Computed values

[r2SCAN] Ti2MnCu2Cd2 (I4/mmm): volume of the unit cell (14 atoms) = 212.8 Å³
[r2SCAN] WTeO6 (P2/m): volume of the unit cell (Z = 3) = 350.7 Å³
[r2SCAN+D3(BJ)-ATM] C5H4N2O3Se2 (P-1): volume of the unit cell = 376.7 Å³, number of atoms in the cell = 32
[r2SCAN] CoAs2O6 (P-31m): volume of the unit cell (9 atoms) = 88.83 Å³
[PBEsol] CdZnTe2 (P-4m2): volume of the unit cell = 123.7 Å³, number of formula units Z = 1, volume per atom = 30.92 Å³
[PET-OMAD-S+D3(BJ) (machine-learned potential)] TiZrHf2S4Se4 (P1): volume of the unit cell (12 atoms) = 246.8 Å³, volume per atom = 20.56 Å³
[PBE] Ti3Nb2VN6 (Amm2): volume of the unit cell (24 atoms) = 235.7 Å³
[r2SCAN] sphalerite ZnTe: volume of the unit cell (Z = 4) = 226.7 Å³
[MACE-MPA-0 (machine-learned potential)] Co2AuAgSn4 (C2/m): volume of the unit cell (Z = 2) = 318.8 Å³, volume per atom = 19.92 Å³
[vdW-DF2] A15 IrNb3: volume of the unit cell = 146.7 Å³, number of formula units Z = 2, volume per atom = 18.34 Å³
[SevenNet-0+D3(BJ) (machine-learned potential)] Rb6Te5Se (P31m) (remark: doubtful: it relaxed to a cell whose proportions differ from the given one's by over 8%): volume of the unit cell (12 atoms) = 512.8 Å³
[HSE06] Pb3C2Ge (Cm): volume of the unit cell (12 atoms) = 265.9 Å³
[MACE-MPA-0 (machine-learned potential)] W2TaTiSi2 (Fmm2): volume of the unit cell (Z = 4) = 360.0 Å³
[r2SCAN] MoRuNb2 (C2/m): volume of the unit cell = 129.3 Å³, number of atoms in the cell = 8
[PET-OMat-S (machine-learned potential)] CoTe5 (Cmmm): volume of the unit cell (12 atoms) = 363.3 Å³, volume per atom = 30.27 Å³
[non-SCC DFTB (tight binding)] SiC2 (P-3m1): volume of the unit cell (6 atoms) = 55.98 Å³
[r2SCAN] NbTa2N3 (Cm): volume of the unit cell = 129.6 Å³, number of formula units Z = 2
[r2SCAN] Al5Ag7Ca (Imm2): volume of the unit cell = 458.4 Å³, number of atoms in the cell = 26
[r2SCAN+rVV10] VTiTa2N4 (P4mm): volume of the unit cell = 79.32 Å³, number of formula units Z = 1
[r2SCAN] La2NiSi2 (Cmcm): volume of the unit cell (20 atoms) = 453.0 Å³
[r2SCAN+rVV10] CaB5O8(OH)·H2O (P2_1/c): volume of the unit cell (Z = 4) = 715.2 Å³, volume per atom = 9.410 Å³
[r2SCAN] Ag3SO4F (P-43m): volume of the unit cell (9 atoms) = 124.6 Å³
[SevenNet-0 (machine-learned potential)] KCs5P2 (P-6m2): volume of the unit cell = 359.9 Å³, number of atoms in the cell = 8
[r2SCAN] Zr9Na2O6N6 (C2/m): volume of the unit cell = 588.3 Å³, number of formula units Z = 2
[r2SCAN] ScSrAsH2 (Cmcm): volume of the unit cell = 341.4 Å³, number of formula units Z = 4, volume per atom = 17.07 Å³
[PBEsol] VOsSb (F-43m): volume of the unit cell = 217.8 Å³, number of formula units Z = 4, volume per atom = 18.15 Å³
[MACE-MPA-0+D3(BJ) (machine-learned potential)] NaCd2InSe3S (Cm): volume of the unit cell (Z = 2) = 454.6 Å³
[r2SCAN+rVV10] LaRhAuZn (Pmma): volume of the unit cell = 157.7 Å³, number of formula units Z = 2, volume per atom = 19.71 Å³
[r2SCAN+D3(BJ)-ATM] VPd5Si (P4/mmm): volume of the unit cell = 103.1 Å³, number of atoms in the cell = 7
[r2SCAN] LiGaSe2O6 (I-42d): volume of the unit cell (Z = 8) = 1102 Å³, volume per atom = 13.78 Å³
[r2SCAN] PdK2P2 (Cmcm): volume of the unit cell (20 atoms) = 491.8 Å³
[r2SCAN] Pd2CaBaO5 (P-1): volume of the unit cell (Z = 2) = 280.1 Å³, volume per atom = 15.56 Å³